Computed values

Task: estimate the DFT-LDA result for Pt4Mg3In5 (P-43m, No. 215).
Answer: formation energy -0.58 eV/atom

Q: What does GGA-PBEsol give for Zr2Ge (I4/mcm, No. 140)?
A: The formation energy is -0.81 eV/atom.